Q: What does PBEsol+DMFT at 600 K with a fixed double counting, paramagnetic give for Co2TaAl (Fm-3m, cubic) (double counting: fixed, bands: pbesol, kelvin: 600)?
A: The DMFT gap in the paramagnetic phase is 0.0 eV, the mass enhancement m*/m from DFT+DMFT is 1.90, the γ per formula unit (DMFT) is 19.8 mJ/(mol K²), the largest dynamically screened local magnetic moment along a single axis in the paramagnetic phase (DMFT) is 0.50 μ_B and the largest DMFT instantaneous local moment m_inst along the spin quantisation axis is 1.45 μ_B.